Calculations on tetragonal Ca-Au-Ga compound Ca<sub>2</sub>AuGa<sub>12</sub> [P4/mmm] with r2SCAN meta-GGA yield a perceptual lightness L* of 82, a color coordinate a* of -1, a CIE 1976 b* coordinate of -3 and a chroma (C*<sub>ab</sub>) of 3.

With r2SCAN meta-GGA, we obtain for tetragonal Rh-Ag-Zn compound Rh<sub>2</sub>AgZn<sub>3</sub> [P4/mmm] a perceptual lightness L* of 80, a color coordinate a* of -1, a CIE 1976 b* coordinate of 5 and a chroma (C*<sub>ab</sub>) of 5.

With r2SCAN meta-GGA, we obtain for La3Ni2Rh2Ge4 [Immm] a perceptual lightness L* of 74, a color coordinate a* of -1, a CIE 1976 b* coordinate of 2 and a chroma (C*<sub>ab</sub>) of 2.

Calculations on hexagonal titanium lead carbide Ti<sub>2</sub>PbC [P6<sub>3</sub>/mmc] with r2SCAN meta-GGA yield a perceptual lightness L* of 75, a color coordinate a* of 2, a CIE 1976 b* coordinate of 2 and a chroma (C*<sub>ab</sub>) of 3.

With r2SCAN meta-GGA, we obtain for hexagonal manganese palladium germanide MnPdGe [P-62m] a perceptual lightness L* of 76, a color coordinate a* of 2, a CIE 1976 b* coordinate of 2 and a chroma (C*<sub>ab</sub>) of 3.

With r²SCAN+rVV10, we obtain for In2Bi [Fmmm] a perceptual lightness L* of 93, a color coordinate a* of 0.00, a CIE 1976 b* coordinate of -2 and a chroma (C*<sub>ab</sub>) of 2.

Calculations on tetragonal Ti-Rh-Pd compound Ti<sub>8</sub>Rh<sub>3</sub>Pd [P4/mmm] with r2SCAN meta-GGA yield a perceptual lightness L* of 83, a color coordinate a* of -3, a CIE 1976 b* coordinate of 7 and a chroma (C*<sub>ab</sub>) of 7.

With r2SCAN meta-GGA, we obtain for monoclinic yttrium gold germanide Y<sub>3</sub>AuGe<sub>3</sub> [C2/m] a perceptual lightness L* of 75, a color coordinate a* of -2, a CIE 1976 b* coordinate of 0.00 and a chroma (C*<sub>ab</sub>) of 2.

Calculations on orthorhombic Ba-Ag-Bi compound BaAgBi<sub>3</sub> [Pmn2<sub>1</sub>] with r²SCAN+rVV10 yield a perceptual lightness L* of 78, a color coordinate a* of 0.00, a CIE 1976 b* coordinate of 4 and a chroma (C*<sub>ab</sub>) of 4.

With r2SCAN meta-GGA, we obtain for monoclinic Sc-Pt-Zn compound Sc<sub>2</sub>Pt<sub>3</sub>Zn<sub>2</sub> [C2/m] a perceptual lightness L* of 79, a color coordinate a* of -1, a CIE 1976 b* coordinate of 13 and a chroma (C*<sub>ab</sub>) of 13.

Calculations on Fe3Rh [Immm] with r2SCAN meta-GGA yield a perceptual lightness L* of 79, a color coordinate a* of 1, a CIE 1976 b* coordinate of 2 and a chroma (C*<sub>ab</sub>) of 2.

Calculations on tetragonal Zr-Au compound Zr<sub>3</sub>Au<sub>2</sub> [P4/mmm] with r2SCAN meta-GGA yield a perceptual lightness L* of 79, a color coordinate a* of -1, a CIE 1976 b* coordinate of 8 and a chroma (C*<sub>ab</sub>) of 8.

With r2SCAN meta-GGA, we obtain for rhombohedral La-Ru-Rh-Pt compound La<sub>6</sub>Ru<sub>2</sub>RhPt [R3] a perceptual lightness L* of 77, a color coordinate a* of -2, a CIE 1976 b* coordinate of 0.00 and a chroma (C*<sub>ab</sub>) of 2.

Calculations on Ni5IrZn6 [Cmmm] with r2SCAN meta-GGA yield a perceptual lightness L* of 81, a color coordinate a* of -2, a CIE 1976 b* coordinate of 8 and a chroma (C*<sub>ab</sub>) of 8.

Calculations on rhombohedral Ti-Ru-Zn compound Ti<sub>3</sub>Ru<sub>4</sub>Zn [R-3m] with r2SCAN meta-GGA yield a perceptual lightness L* of 81, a color coordinate a* of 0.00, a CIE 1976 b* coordinate of -2 and a chroma (C*<sub>ab</sub>) of 2.

Calculations on orthorhombic Sr-Mg-Zn compound Sr<sub>6</sub>MgZn<sub>5</sub> [Cmmm] with r2SCAN meta-GGA yield a perceptual lightness L* of 82, a color coordinate a* of -2, a CIE 1976 b* coordinate of -1 and a chroma (C*<sub>ab</sub>) of 2.

With r2SCAN meta-GGA, we obtain for tetragonal gallium osmium oxide GaOsO<sub>4</sub> [I4<sub>1</sub>md] a perceptual lightness L* of 63, a color coordinate a* of 16, a CIE 1976 b* coordinate of 24 and a chroma (C*<sub>ab</sub>) of 29.

Calculations on tetragonal Sc-Hf-In compound Sc<sub>6</sub>HfIn [P4/mmm] with r2SCAN meta-GGA yield a perceptual lightness L* of 77, a color coordinate a* of 3, a CIE 1976 b* coordinate of 5 and a chroma (C*<sub>ab</sub>) of 6.

Calculations on orthorhombic Sr-Pt-Zn compound Sr<sub>2</sub>PtZn [Amm2] with r2SCAN meta-GGA yield a perceptual lightness L* of 76, a color coordinate a* of -3, a CIE 1976 b* coordinate of 6 and a chroma (C*<sub>ab</sub>) of 7.

With r2SCAN meta-GGA, we obtain for orthorhombic Hf<sub>3</sub>GeB [Cmcm] a perceptual lightness L* of 75, a color coordinate a* of 0.00, a CIE 1976 b* coordinate of 10 and a chroma (C*<sub>ab</sub>) of 10.

Calculations on tetragonal Zr<sub>2</sub>Ru<sub>5</sub>B<sub>2</sub>P [P4/mbm] with r2SCAN meta-GGA yield a perceptual lightness L* of 77, a color coordinate a* of -1, a CIE 1976 b* coordinate of 1 and a chroma (C*<sub>ab</sub>) of 2.

With r2SCAN meta-GGA, we obtain for BaNiSn [Pnma] a perceptual lightness L* of 70, a color coordinate a* of 1, a CIE 1976 b* coordinate of 5 and a chroma (C*<sub>ab</sub>) of 6.

Calculations on orthorhombic Nb-Ni compound Nb<sub>3</sub>Ni [Cmmm] with r2SCAN meta-GGA yield a perceptual lightness L* of 84, a color coordinate a* of 2, a CIE 1976 b* coordinate of 9 and a chroma (C*<sub>ab</sub>) of 9.

With r2SCAN meta-GGA, we obtain for cubic Cu-Zn compound CuZn<sub>7</sub> [Fm-3m] a perceptual lightness L* of 95, a color coordinate a* of -1, a CIE 1976 b* coordinate of 2 and a chroma (C*<sub>ab</sub>) of 3.

Calculations on orthorhombic Fe-Ni-Rh compound FeNiRh [Imm2] with r2SCAN meta-GGA yield a perceptual lightness L* of 82, a color coordinate a* of 1, a CIE 1976 b* coordinate of 0.00 and a chroma (C*<sub>ab</sub>) of 1.

With r2SCAN meta-GGA, we obtain for HfTa6Sn6 [P6/mmm] a perceptual lightness L* of 76, a color coordinate a* of 1, a CIE 1976 b* coordinate of 2 and a chroma (C*<sub>ab</sub>) of 3.

Calculations on delta-niobium nitride with r2SCAN meta-GGA yield a perceptual lightness L* of 96, a color coordinate a* of -1, a CIE 1976 b* coordinate of 2 and a chroma (C*<sub>ab</sub>) of 2.

Calculations on Sc5Mg2RuRh2 [P4/mbm] with r2SCAN meta-GGA yield a perceptual lightness L* of 78, a color coordinate a* of 2, a CIE 1976 b* coordinate of 4 and a chroma (C*<sub>ab</sub>) of 5.

With r2SCAN meta-GGA, we obtain for hexagonal Sc<sub>4</sub>SbN<sub>3</sub> [P6<sub>3</sub>/mmc] a perceptual lightness L* of 69, a color coordinate a* of 6, a CIE 1976 b* coordinate of 25 and a chroma (C*<sub>ab</sub>) of 25.

Calculations on cubic Na-Au-In compound Na<sub>3</sub>AuIn<sub>2</sub> [Fd-3m] with r2SCAN meta-GGA yield a perceptual lightness L* of 80, a color coordinate a* of 6, a CIE 1976 b* coordinate of 4 and a chroma (C*<sub>ab</sub>) of 7.

Calculations on tetragonal YNiSiN [P4/nmm] with r2SCAN meta-GGA yield a perceptual lightness L* of 59, a color coordinate a* of -3, a CIE 1976 b* coordinate of -5 and a chroma (C*<sub>ab</sub>) of 6.

With r2SCAN meta-GGA, we obtain for orthorhombic barium gold gallium silicide BaAuGa<sub>2</sub>Si [Imm2] a perceptual lightness L* of 79, a color coordinate a* of 0.00, a CIE 1976 b* coordinate of 0.00 and a chroma (C*<sub>ab</sub>) of 0.00.